Computed values

Ga1 Hf4 Zn3 (space group Pmmm) was studied in r²SCAN, where its convex hull distance ΔE_hull equals 72 meV per atom, its atomization energy per atom equals 4.36 eV per atom, its DOS at the Fermi level equals 0.51 per eV per atom, its bare Sommerfeld coefficient equals 9.68 mJ/(mol K²), its mass density equals 11.44 g/cm³ and its formation energy per atom including spin-orbit coupling equals -0.273 eV per atom. Within PBEsol+DMFT, Co10 Ta5 V1 (space group Immm) is found to have a Sommerfeld coefficient of 66.54 mJ/(mol K²).